Computed values

We ran DFT (r2SCAN) on SrCa₃N₂I₂ in P3m1 and found that its electric field gradient (EFG) Vzz at strontium nuclei is 1.99 ×10²¹ V/m², its (Vxx − Vyy)/Vzz at the Sr site is 0.00, its Sr NQCC (absolute value) is 14.6 MHz and its frequency of the uppermost Sr NQR line is 2.44 MHz.
We ran DFT (r2SCAN) on Pt4B in Ccce and found that its electric field gradient (EFG) Vzz at boron nuclei is 1.38 ×10²¹ V/m², its (Vxx − Vyy)/Vzz at the B site is 0.07, its B NQCC (absolute value) is 1.36 MHz and its frequency of the uppermost B NQR line is 0.679 MHz.
When KAcSn₂Cl₈ in P1̄ is calculated with r2SCAN+rVV10, the electric field gradient (EFG) Vzz at potassium nuclei is -1.42 ×10²¹ V/m², the (Vxx − Vyy)/Vzz at the K site is 0.04, the K NQCC (absolute value) is 2.07 MHz, the frequency of the uppermost K NQR line is 1.03 MHz, the electric field gradient (EFG) Vzz at actinium nuclei is -16.9 ×10²¹ V/m² and the (Vxx − Vyy)/Vzz at the Ac site is 0.49.
When Y2Ni4SbAs3 in P-4m2 is calculated with DFT (r2SCAN), the electric field gradient (EFG) Vzz at yttrium nuclei is 1.84 ×10²¹ V/m², the (Vxx − Vyy)/Vzz at the Y site is 0.42, the electric field gradient (EFG) Vzz at antimony nuclei is -18.7 ×10²¹ V/m², the (Vxx − Vyy)/Vzz at the Sb site is 0.00, the Sb NQCC (absolute value) is 245 MHz and the frequency of the uppermost Sb NQR line is 73.5 MHz.
When RbVSe₂ in Fddd is calculated with r2SCAN+rVV10, the electric field gradient (EFG) Vzz at rubidium nuclei is 1.80 ×10²¹ V/m², the (Vxx − Vyy)/Vzz at the Rb site is 0.30, the Rb NQCC (absolute value) is 5.81 MHz, the frequency of the uppermost Rb NQR line is 2.95 MHz, the electric field gradient (EFG) Vzz at selenium nuclei is -4.97 ×10²¹ V/m² and the (Vxx − Vyy)/Vzz at the Se site is 0.12.
We ran r2SCAN+rVV10 on Y₄Bi₂AsSe in P2/m and found that its electric field gradient (EFG) Vzz at arsenic nuclei is -1.94 ×10²¹ V/m², its (Vxx − Vyy)/Vzz at the As site is 0.61, its As NQCC (absolute value) is 14.6 MHz, its frequency of the uppermost As NQR line is 7.74 MHz, its electric field gradient (EFG) Vzz at selenium nuclei is -2.92 ×10²¹ V/m² and its (Vxx − Vyy)/Vzz at the Se site is 0.49.
We ran DFT (r2SCAN) on Sm3CuSiS7 in P63 and found that its electric field gradient (EFG) Vzz at copper nuclei is 8.65 ×10²¹ V/m², its (Vxx − Vyy)/Vzz at the Cu site is 0.00, its Cu NQCC (absolute value) is 46.0 MHz, its frequency of the uppermost Cu NQR line is 23.0 MHz, its electric field gradient (EFG) Vzz at silicon nuclei is -0.94 ×10²¹ V/m² and its (Vxx − Vyy)/Vzz at the Si site is 0.00.
When Ta₃SBr₄Cl₃ in P3m1 is calculated with r2SCAN+rVV10, the electric field gradient (EFG) Vzz at tantalum nuclei is -20.2 ×10²¹ V/m², the (Vxx − Vyy)/Vzz at the Ta site is 0.08, the Ta NQCC (absolute value) is 1545 MHz, the frequency of the uppermost Ta NQR line is 331 MHz, the electric field gradient (EFG) Vzz at sulfur nuclei is -1.23 ×10²¹ V/m² and the (Vxx − Vyy)/Vzz at the S site is 0.00.
We ran DFT (r2SCAN) on PdAg2F in P-6m2 and found that its electric field gradient (EFG) Vzz at silver nuclei is -5.48 ×10²¹ V/m², its (Vxx − Vyy)/Vzz at the Ag site is 0.00, its electric field gradient (EFG) Vzz at fluorine nuclei is 7.69 ×10²¹ V/m² and its (Vxx − Vyy)/Vzz at the F site is 0.00.
When Rb₂Cu₃InF₁₂ in C2/m is calculated with DFT (r2SCAN), the electric field gradient (EFG) Vzz at rubidium nuclei is -3.34 ×10²¹ V/m², the (Vxx − Vyy)/Vzz at the Rb site is 0.12, the Rb NQCC (absolute value) is 10.8 MHz, the frequency of the uppermost Rb NQR line is 5.41 MHz, the electric field gradient (EFG) Vzz at indium nuclei is -10.3 ×10²¹ V/m² and the (Vxx − Vyy)/Vzz at the In site is 0.97.
When V₂O₄(SO₄) in Pnma is calculated with r2SCAN+rVV10, the electric field gradient (EFG) Vzz at vanadium nuclei is 4.25 ×10²¹ V/m², the (Vxx − Vyy)/Vzz at the V site is 0.11, the V NQCC (absolute value) is 5.35 MHz, the frequency of the uppermost V NQR line is 1.14 MHz, the electric field gradient (EFG) Vzz at sulfur nuclei is -8.05 ×10²¹ V/m² and the (Vxx − Vyy)/Vzz at the S site is 0.33.
We ran DFT (r2SCAN) on MgAgGa₂ in P4/mmm and found that its electric field gradient (EFG) Vzz at magnesium nuclei is 0.18 ×10²¹ V/m², its (Vxx − Vyy)/Vzz at the Mg site is 0.00, its Mg NQCC (absolute value) is 0.871 MHz, its frequency of the uppermost Mg NQR line is 0.261 MHz, its electric field gradient (EFG) Vzz at silver nuclei is -2.93 ×10²¹ V/m² and its (Vxx − Vyy)/Vzz at the Ag site is 0.00.